Simulation summary

compound	space group	case	functional	result
MnSeS	R3m	-	r2SCAN+rVV10	mean phonon frequency 207 1/cm; Debye temperature Θ_D based on the mean phonon frequency ⟨ω⟩ 397 K; largest gap in the phonon spectrum 27 1/cm; phonon zero-point energy E_ZP 38.5 meV per atom; mass-specific isochoric heat capacity at 298 K 0.411 J/(g K)
Sn₄MnNb	P6₂22	-	DFT-r2SCAN	resistivity–mean free path product along the worst axis 44.6 ×10⁻¹⁶ Ω m²; transport spin polarisation -2 %
Cu₄RhCa	F4̄3m	-	PET-MAD-S 1.6 (machine-learned potential)	bulk modulus B 113 GPa
AlCd₂AgTe₄	I4̄2m	at 1.5 GPa	HSEsol	average volume per atom 30.9 Å³/atom
Sc₂TeSe₂	Immm	(011) facet, Se-terminated, with Sc beneath, from the bulk band edges	DFT-HSE06	E_vac − E_CBM 4.39 eV
SnRb₂Te₃O₁₂	R3̄m	-	DFT-r2SCAN	mean Bader charge on rubidium atoms 0.92 e; mean Bader charge on tin atoms 2.67 e; mean Bader charge on tellurium atoms 3.52 e; mean Bader charge on oxygen atoms -1.25 e
Cd₃MgSeTe₃	Pmm2	-	optPBE-vdW	min. optical phonon freq. at Γ (imag. as negative) 29.87 1/cm
UNpCl6	R-3	-	r2SCAN+U	effective DOS N_v (T = 300 K) 2.9e+21 per cm³; splitting between the top valence band and the next same-spin band 0.00 eV
VHSe	P2₁/m	-	DFT-HSE06	calculated band gap 0.00 eV
ordered MgIn₀.₈Ga₀.₂	P4/mmm	-	DFT-r2SCAN	D(E_F) 0.36 per eV per atom
Be3Se2S	Imm2	-	DD-r2SCANH with spin-orbit coupling	calculated band gap 4.03 eV
SrZnIn	Pnma	-	DFT-r2SCAN	magnitude of the Zn quadrupole coupling constant 9.31 MHz; highest Zn NQR frequency 2.77 MHz; V_zz(In) 9.05 ×10²¹ V/m²; electric field gradient asymmetry η at the indium nucleus 0.04; magnitude of the In quadrupole coupling constant 169 MHz; highest In NQR frequency 28.1 MHz
Zr₄SrSe₈	R3̄m	-	DFT-r2SCAN	ħω_p 2.7 eV; rms Fermi velocity 0.46 ×10⁶ m/s; sum of the spin-up and spin-down DOS at the Fermi energy 0.38 per eV per atom; λ 0.48; electron–phonon transport coupling constant λ_tr 0.75; median phonon energy weighted by α_tr²F(ω)/ω 9.5 meV
RhScY	Pnma	-	DFT-r2SCAN	second-order elastic constant C44 7.6 GPa; second-order elastic constant C55 15.0 GPa; second-order elastic constant C66 23.5 GPa
Zn₂PdTi₅	I4/mmm	-	DFT-r2SCAN	3d orbital population per Ti atom (occupied states) 3.0; band center ε_3d − E_F of occupied Ti states -1.39 eV; 4d orbital population per Pd atom (occupied states) 9.1; band center ε_4d − E_F of occupied Pd states -3.74 eV; 3d orbital population per Zn atom (occupied states) 9.9; band center ε_3d − E_F of occupied Zn states -7.26 eV
Ge₃As₂P	C2/m	-	r2SCAN+rVV10	single-layer thickness (outermost atoms, center to center) 5.08 Å; layer-to-layer distance in the crystal 6.76 Å; d_min (interlayer, atom to atom) 3.45 Å